Computed values

PBEsol gives Hf2Si (I4/mcm) a volume of the unit cell of 217.9 Å³ and a number of atoms in the cell of 12.
MACE-MPA-0 (machine-learned potential) gives BaCu2Si (R-3m) a volume of the conventional unit cell (hexagonal axes) of 265.0 Å³, a number of formula units Z of 3 and a volume per atom of 22.09 Å³.
PBE predicts that CsSmMnSe3 (Cmcm) has a unit cell volume of 778.3 Å³, a number of atoms in the cell of 24 and a volume per atom of 32.43 Å³.
r2SCAN predicts that dhcp Al (P63/mmc) has a conventional cell volume of 63.67 Å³ and a number of atoms in the cell of 4.
PBE predicts that DyCoGe (Pnma) has a volume of the unit cell (12 atoms) of 209.5 Å³.
r2SCAN predicts that AsSc4Te4 (C2/m) has a unit cell volume (18 atoms) of 478.1 Å³.
BEEF-vdW gives Ag2Ga2SSe3 (R3m) a unit cell volume (hexagonal axes) of 596.9 Å³, a number of formula units Z of 3 and a volume per atom of 24.87 Å³.
r2SCAN predicts that WTaGe2Si2 (Cm) has a unit cell volume of 177.0 Å³ and a number of formula units Z of 2.